Simulation summary

SevenNet-0 (machine-learned potential) run on TaW2MoC4 (Pmm2) finished: bulk modulus = 353 GPa
r2SCAN+rVV10 run on CdSi5P5Cl2 (P3m1) finished: bulk modulus = 38 GPa
DFT-r2SCAN run on Cu3SbS3 (R3c) finished: bulk modulus = 43 GPa
r2SCAN+rVV10 run on RbNa3Pt2C4 (Pm) finished: bulk modulus = 49 GPa